| formula | symmetry | theory | result |
|---|---|---|---|
| HfNbMo2 | Fm-3m | DFT (LDA) | cell volume V (Z = 4) 264.2 Å³; volume per atom 16.51 Å³ |
| cubic OsZr | Pm-3m, #221 | DFT (PBEsol) | cell volume V (2 atoms) 34.10 Å³ |
| cubic Na$_{3}$Bi | - | PET-OMat-S (machine-learned potential) | cell volume V 458.7 Å³; number of formula units Z 4 |
| tetragonal LaNbS$_{4}$ | I4$_{1}$/a, #88 | TM | cell volume V 590.1 Å³; number of formula units Z 4 |
| Ba2Sr2PbGeS8 | Pm | PET-OMat-S (machine-learned potential) | cell volume V (Z = 1) 405.5 Å³; volume per atom 28.97 Å³ |
| hexagonal DyMnO$_{3}$ | P6$_{3}$cm, #185 | r2SCAN+U | cell volume V (Z = 6) 372.6 Å³ |
| orthorhombic SnGeSi$_{4}$O$_{12}$ | C222, #21 | DFT (r2SCAN) | cell volume V 549.5 Å³; number of atoms in the cell 36 |
| triclinic Fe$_{2}$B$_{2}$O$_{5}$ | P-1, #2 | rVV10 | cell volume V 178.7 Å³; number of atoms in the cell 18 |
| LaCr3Sn | P21/m | DFT (r2SCAN) | cell volume V (Z = 8) 842.4 Å³ |
| rhombohedral SrAg$_{2}$Zn | R-3m, #166 | hybrid DFT (HSE06) | cell volume V (hexagonal axes) 301.7 Å³; number of formula units Z 3 |
| trigonal Hg$_{3}$Zn$_{5}$S$_{7}$Se | P3m1, #156 | r2SCAN+SOC | cell volume V 354.4 Å³; number of atoms in the cell 16 |
| cubic Y$_{3}$InN | Pm-3m, #221 | MACE-MPA-0 (machine-learned potential) | cell volume V 113.2 Å³; number of formula units Z 1 |
| tetragonal WMoO$_{6}$ | P4mm, #99 | DFT (LDA) | cell volume V (8 atoms) 108.8 Å³; volume per atom 13.60 Å³ |
| CeBr2Cl | P21/m | r2SCAN+U | cell volume V (8 atoms) 236.0 Å³ |
| tetragonal MgCuSi | P4/nmm, #129 | PET-OMAD-S (machine-learned potential) | cell volume V (6 atoms) 93.24 Å³ |
| CuAu-ordered GaAlAs2 | P-4m2 | PBE+D3 | cell volume V 92.80 Å³; number of formula units Z 1 |
| orthorhombic GaAl$_{2}$As$_{3}$ | Cmc2$_{1}$, #36 | DFT (PBEsol) | cell volume V 551.5 Å³; number of formula units Z 4; volume per atom 22.98 Å³ |
| tetragonal NaCa$_{3}$MgRu$_{2}$Si$_{2}$ | P4/nmm, #129 | r2SCAN+rVV10 | cell volume V (Z = 2) 447.7 Å³ |
| orthorhombic Sn$_{2}$Pb$_{3}$Si$_{3}$ | Cmm2, #35 | DFT (r2SCAN) | cell volume V (16 atoms) 495.1 Å³ |
| tetragonal Ta$_{2}$Ni$_{3}$ | P4/mmm, #123 | DFT (r2SCAN) | cell volume V (Z = 4) 268.8 Å³; volume per atom 13.44 Å³ |
| monoclinic Mg$_{2}$Bi$_{2}$S$_{4}$BrCl | Cm, #8 | hybrid DFT (HSE06) | cell volume V (20 atoms) 472.8 Å³ |
| tetragonal Gd$_{2}$PtAl$_{4}$Si$_{2}$ | I4/mmm, #139 | DFT (PBEsol) | cell volume V (18 atoms) 337.0 Å³ |
| triclinic V$_{4}$Si$_{2}$O$_{11}$ | P1, #1 | r2SCAN+U | cell volume V 174.9 Å³; number of atoms in the cell 17; volume per atom 10.29 Å³ |
| monoclinic RuIrAg$_{3}$Al$_{5}$ | Cm, #8 | DFT (PBEsol) | cell volume V 328.4 Å³; number of atoms in the cell 20; volume per atom 16.42 Å³ |
| monoclinic MnRhZrO$_{5}$ | Cc, #9 | r2SCAN+U | cell volume V 364.2 Å³; number of formula units Z 4; volume per atom 11.38 Å³ |
| tetragonal TlCuS | P4/nmm, #129 | vdW-DF-C09 | cell volume V (Z = 2) 121.8 Å³; volume per atom 20.30 Å³ |
| orthorhombic LaWO$_{4}$ | Cmmm, #65 | DFT (r2SCAN) | cell volume V (12 atoms) 173.4 Å³ |
| rhombohedral ZnGeN$_{2}$ | R3m, #160 | DFT (PBE) | cell volume V (hexagonal axes) 143.8 Å³; number of atoms in the cell 12; volume per atom 11.98 Å³ |
| LaSc4Ga5 | P4/mmm | BEEF-vdW | cell volume V (Z = 1) 204.8 Å³ |
| rhombohedral AgAl$_{4}$ | R-3m, #166 | r2SCAN+SOC | cell volume V (hexagonal axes) 242.8 Å³; number of atoms in the cell 15; volume per atom 16.19 Å³ |
| rhombohedral Sc$_{8}$P$_{3}$Te$_{3}$S | R-3m, #166 | DFT (r2SCAN) | cell volume V (hexagonal axes, 45 atoms) 1009 Å³ |
| NaTh2AgSb2O2 | P-4m2 | DFT (r2SCAN) | cell volume V 170.6 Å³; number of formula units Z 1 |